Computed values

* Ga3LaNi (space group No. 107): PBEsol+DMFT Sommerfeld parameter γ 5.680 mJ/(mol K²)
* AlC2TiW2 (space group No. 194): PBEsol+DMFT Sommerfeld parameter γ 6.582 mJ/(mol K²)
* CaCo2Si2 (space group I4/mmm): PBEsol+DMFT Sommerfeld parameter γ 5.650 mJ/(mol K²)
* Zr3MoAu2 (space group P4/mmm): PBEsol+DMFT Sommerfeld parameter γ 13.038 mJ/(mol K²)